Computed values

formula  space group  system  theory  remark  result
BaMg2Ir  Cmcm  -  r2SCAN  -  formation energy -0.29 eV atom⁻¹
tetragonal InTiZr6  P4/mmm  -  r2SCAN  -  worst-axis ρ0λ 23.1 ×10⁻¹⁶ Ω m²
monoclinic AlAs3Ga5Sb3  Cm  Te_As center (site 3 of 3), 1 in 9  PBEsol  doubtful  substitution energy E_sub 0.67 eV
cubic Gd3OSc  Pm-3m  at 6 GPa  HISS  not the ground state  computed energy band gap 0.00 eV
monoclinic Bi3LaTe6  P21/m  Mg_La center  HSE06  -  (+/-) defect level above the top of the valence band 0.26 eV; (+/-) defect level below the bottom of the conduction band 0.87 eV
orthorhombic IrSc3  Immm  -  r2SCAN  -  worst-axis ρ0λ 15.7 ×10⁻¹⁶ Ω m²
monoclinic I3Pr3Ru  P21/m  -  r2SCAN+rVV10  -  formation energy -1.16 eV atom⁻¹
monoclinic Mg2O6VW  P21/c  -  r2SCAN+U shifted to the HSE06 gap  -  computed E_onset − Eg 0.30 eV; direct optical absorption onset E_onset at 10 μm⁻¹ 1.56 eV; direct absorption coefficient at 589 nm 5.2 per μm; ideal solar conversion efficiency of a 0.5 micron thick PV cell without phonon-assisted absorption 23.8 %
monoclinic Ge2H2Si5  Cm  -  r2SCAN+D4  -  interlayer slip barrier per unit area 1.11 meV/Å²; sliding energy barrier (higher value if there are two interlayer gaps) 1.11 meV/Å²
ZrTeS4  P2/m  +5.4% shear strain between [100] and [010]  HSE06+D3  -  lowest Γ-point phonon frequency excluding acoustic modes (imaginary reported as negative) -61.29 1/cm
monoclinic CdC4N2H4Cl2  C2/m  -  r2SCAN+rVV10  -  incompressibility 24 GPa
monoclinic FO4Sb2Tl  C2/m  -  PBEsol  doubtful  mean electronic dielectric constant ε∞ 6.873; directionally averaged long-wavelength refractive index 2.622
tetragonal AlInLi2Te4  I-4  -  r2SCAN+rVV10  -  shear modulus 12.8 GPa; Young's modulus (Y) 33.6 GPa; lateral contraction ratio ν 0.31; ρ 4.44 g/cm3; incompressibility K 29.6 GPa; universal anisotropy index (5G_V/GR + KV/KR − 6) 0.91
orthorhombic K2Pa2S5  Cmce  -  r2SCAN+rVV10  -  formation energy relative to the convex hull 0.0 meV/atom; cohesive energy 5.29 eV atom⁻¹; ρ 5.27 g/cm3; formation energy E_f calculated with spin–orbit coupling (SOC) -1.856 eV atom⁻¹
triclinic C8H9N3O  P-1  -  r2SCAN+rVV10  -  computed energy band gap 2.23 eV
P-4m2 InGaP2(001) [zincblende (100)] on Pnnm Bi2O2S(110)  -  -  r2SCAN+rVV10  -  work of interfacial separation 0.62 J/m2; shortest nearest-neighbor distance across the interface 1.88 angstrom; interface dipole Δ 1.06 eV